LiMnVO5 (No. 174)
functional: r2SCAN+U
magnetic moment: 0.00 μB/formula unit

WIr7 (No. 225)
functional: r²SCAN
total magnetic moment: 0.00 μB per formula unit